Calculated properties

MoMn8Ru3 [P3m1] | r2SCAN | formation energy from the elements 0.08 eV atom⁻¹
ZrSi3CGe3 [P3m1] | HSE06 (remark: doubtful: it includes the strain energy of another functional's geometry) | formation energy from the elements -0.02 eV atom⁻¹
Rb4NaCe3O8 [R-3m] | r²SCAN+U | formation energy from the elements -2.70 eV atom⁻¹
Ti2BN [Cmcm] | r²SCAN+rVV10 | formation energy from the elements -1.50 eV atom⁻¹
Cd(O2)Cl2 [C2/m] | r²SCAN+rVV10 | formation energy from the elements -0.88 eV atom⁻¹
MnFeGe [Pmmn] | PBEsol | formation energy from the elements -0.13 eV atom⁻¹
wolframite-type ScTaO4 [P2/c] | r2SCAN | formation energy from the elements -3.49 eV atom⁻¹
Cs2CeI2Br4 [I4/mmm] | r²SCAN+rVV10 | formation energy from the elements -1.85 eV atom⁻¹